DFT results

According to r2SCAN, Ti2NbWCo4Al4 in Cm has a volume of the unit cell of 324.2 Å³ and a number of formula units Z of 2.
According to SevenNet-0 (machine-learned potential), SrPdGa2 in R-3m, #166 has a volume of the unit cell (hexagonal axes) of 271.8 Å³ and a number of formula units Z of 3.
At the MEAM (force field) level, CoFe in C2/m, #12 shows a volume of the unit cell of 92.08 Å³ and a number of atoms in the cell of 8.
According to MACE-MPA-0 (machine-learned potential), Cr3GeN in R-3m has a volume of the unit cell (hexagonal axes, 15 atoms) of 163.8 Å³.
At the MACE-MPA-0 (machine-learned potential) level, MgCdSn2O6 in R3 shows a volume of the unit cell (hexagonal axes) of 375.3 Å³ and a number of formula units Z of 3.
According to r2SCAN+rVV10, Na2Si7As6 in C2/m, #12 has a volume of the unit cell of 1394 Å³, a number of formula units Z of 4 and a volume per atom of 23.24 Å³.
According to MACE-MPA-0 (machine-learned potential), Ta3CoPd2Ge3 in Amm2 has a volume of the unit cell of 275.5 Å³, a number of formula units Z of 2 and a volume per atom of 15.31 Å³.
At the r2SCAN+rVV10 level, RbAuTe in Pmma, #51 shows a volume of the unit cell of 212.5 Å³ and a number of formula units Z of 2.
According to PET-OMAD-S (machine-learned potential), V3Nb3CN5 in Cm has a volume of the unit cell of 228.1 Å³, a number of atoms in the cell of 24 and a volume per atom of 9.506 Å³.
According to r2SCAN, RbSrFe4P4 in P4/mmm, #123 has a volume of the unit cell of 191.5 Å³ and a number of formula units Z of 1.
According to PBEsol, Zn2Ge in Fm-3m, #225 has a volume of the unit cell of 209.7 Å³, a number of atoms in the cell of 12 and a volume per atom of 17.48 Å³.
According to revPBE, AsSeI in P2_1/c, #14 (remark: it relaxed far from the starting structure) has a volume of the unit cell of 738.1 Å³ and a number of formula units Z of 4.